{"compound": "Co₄NbMn", "space_group": "Pmma", "system": "(2+2) SL", "method": "MACE-MPA-0 (machine-learned potential)", "B_0 [GPa]": 177}
{"compound": "PbF₂", "space_group": "Fm-3m", "method": "DFT (r2SCAN)", "B_0 [GPa]": 78, "measured": "bulk modulus 60.17 GPa (fluorite, single crystal, 298 K, adiabatic, resonance)"}